DFT results

Within r2SCAN+rVV10, Ag3Hg2Cl8 (C2/m) is found to have a net spin moment μS from a spin-orbit calculation of 0.40 μB per formula unit.